Simulation summary

Compound & Symmetry & Theory & Curie–Weiss θ [K] \\
\hline
GdYF$_{6}$ & P$\bar{6}$, no. 174 & DFT (r2SCAN) & -0.53 \\
Li$_{3}$Cr$_{3}$SiO$_{8}$ & R$\bar{3}$m, no. 166 & r²SCAN+U & -280 \\
Cs2TlVF6 & R-3m & r²SCAN+U & -0.17 \\